Simulation summary

Task: estimate the r2SCAN+rVV10 result for WCuF8 (P-1, #2).
Answer: ΔEf -2.54 eV/atom